Calculated properties

Formula & Symmetry & Method & Result \\
\hline
Hf3Zr2Sb2 & C2/m & DFT (r2SCAN) & volume per atom 22.7 Å3/atom \\
CdS & I4/m & DFT-PBEsol & lowest q = 0 optical phonon frequency ν_opt (minus sign if imaginary) 34.11 cm^-1 \\
Pd4GaSn & Pnma & DFT (r2SCAN) & mean Bader effective charge QB of Pd -0.34 e; mean Bader effective charge QB of Ga 0.63 e; mean Bader effective charge QB of Sn 0.73 e \\
Y3CS2 & No. 71 & DFT (r2SCAN) & volume-specific absorption cross-section σ_abs/V of a small sphere in H₂O (400–700 nm) 13 μm²/μm³; volume-specific absorption cross-section σ_abs/V of a small sphere in H₂O (700–1350 nm) 21 μm²/μm³ \\
Mg2MnSc2S6 & No. 12 & DFT (r2SCAN) & square root of the per-axis mean-square displacement (MSD) of Mg at 298 K 0.100 Å; square root of the per-axis mean-square displacement (MSD) of Mn at 298 K 0.115 Å; square root of the per-axis mean-square displacement (MSD) of Sc at 298 K 0.087 Å; square root of the per-axis mean-square displacement (MSD) of S at 298 K 0.085 Å \\
Y2MgHfO6 & No. 146 & DFT (r2SCAN) & Y 4d orbital occupancy per atom 1.2; normalized first moment of the occupied Y 4d projected density of states about the VBM -2.17 eV; Hf 5d orbital occupancy per atom 1.7; normalized first moment of the occupied Hf 5d projected density of states about the VBM -2.57 eV; O 2p orbital occupancy per atom 5.0; normalized first moment of the occupied O 2p projected density of states about the VBM -1.53 eV \\
ScRh4CuIn2 & No. 123 & DFT (r2SCAN) & In 5s orbital occupancy per atom 1.1; EF-referenced center of mass of the occupied In 5s partial DOS -6.25 eV; In 5p orbital occupancy per atom 2.1; EF-referenced center of mass of the occupied In 5p partial DOS -3.27 eV \\
BaIr2GeB & No. 107 & DFT (r2SCAN) & Ge quadrupolar coupling constant CQ (absolute value) 27.8 MHz; highest Ge NQR frequency 4.63 MHz; B-site Vzz 1.93 ×10²¹ V/m²; quadrupole asymmetry parameter for boron 0.00; B quadrupolar coupling constant CQ (absolute value) 1.90 MHz; highest B NQR frequency 0.948 MHz \\
ScIrPdZn & No. 216 & DFT (r2SCAN) & Fermi-level density of states g(EF) in the presence of SOC 0.27 per eV per atom \\
KCmSiSe4 & No. 4 & r²SCAN+rVV10 & E above hull 0.0 meV/atom; atomisation energy per atom 4.34 eV/atom; D_calc 5.36 g/cm³; total magnetic moment 0.00 μB per formula unit; formation enthalpy with spin-orbit coupling -1.372 eV/atom \\
VNi2Ir8 & No. 12 & DFT (r2SCAN) & plasma frequency ωp 4.02 eV; rms electron group velocity at EF 3.01 ×10⁵ m/s; product of electrical resistivity ρ and carrier mean free path λ 10.1 ×10⁻¹⁶ Ω m²; min. plasma freq. 3.85 eV; ωp,max 4.28 eV; resistivity × MFP along the best axis 9.11 ×10⁻¹⁶ Ω m² \\
CaLa2Te3 & No. 164 & hybrid DFT (HSE06) & lowest q = 0 optical phonon frequency ν_opt (minus sign if imaginary) 72.43 cm^-1 \\